According to r2SCAN+rVV10, Tl2Ce2US6 [C2/m, No. 12] has a calculated band gap of 0.32 eV. According to DFT-HSE06, V4O3F9 [P1, No. 1] has a calculated band gap of 2.83 eV.